{"compound": "tetragonal PaFr₂OCl₅", "space_group": "I4mm, #107", "method": "r2SCAN+rVV10", "conventional cell volume [Å³]": 584.1, "number of atoms in the cell": 18, "volume per atom [Å³]": 32.45}
{"compound": "alpha-PbO2-type SnO2", "space_group": "Pbcn", "method": "GGA-PBEsol", "conventional cell volume (12 atoms) [Å³]": 143.6}
{"compound": "orthorhombic Hg₂Be₂STe₃", "space_group": "Pmm2, #25", "method": "PET-OMAD-S+D3(BJ) (machine-learned potential)", "conventional cell volume (8 atoms) [Å³]": 196.9, "volume per atom [Å³]": 24.61}
{"compound": "rhombohedral Ga₇P₃As₂Sb₂", "space_group": "R3m, #160", "method": "PET-OMat-S (machine-learned potential)", "conventional cell volume (hexagonal axes, Z = 3) [Å³]": 1016, "volume per atom [Å³]": 24.18}